DFT results

When Ag5Mn4Ga5CrTe15 (Cm) (temperature: 300) is calculated with Boltzmann equation in r2SCAN (remark: without scattering by spins), the isotropic average of the lattice thermal conductivity tensor at room temperature (Boltzmann transport, r2SCAN meta-GGA) is 1.19 W/m-K, the smallest principal value of the lattice thermal conductivity tensor at room temperature from the Boltzmann transport equation with r²SCAN is 0.93 W/m-K and the highest-to-lowest directional ratio of lattice thermal conductivity κl at room temperature obtained by solving the BTE with r2SCAN force constants is 1.44.
We ran DFT (r2SCAN) on Sn2P5O15 (Pc, #7) and found that its electron density-of-states effective mass is 9.7 m₀, its CB effective density of states at room temperature is 7.5e+20 cm⁻³, its energy offset of the next same-spin conduction band is 3.30 eV, its DOS effective mass m*_DOS (holes) is 17 m₀, its effective density of states in the valence band at room temperature is 1.8e+21 cm⁻³ and its separation of the two highest valence bands in the VBM spin channel is 0.39 eV.
When substitutional Li on the Mg site (Li_Mg) in ordered Mg0.25Cd0.5Zn0.25O (Imma, #74) (at the defect's most favorable μ limit) is calculated with r2SCAN with HSE06 band edges, the ΔHf (EF = E_VBM + Eg/2) is 0.66 eV.
We ran r2SCAN+rVV10 on tetragonal FePt(001) grown on monoclinic As2Te3(201) and found that its shortest film–substrate distance is 2.33 Å and its interface dipole is -0.06 eV.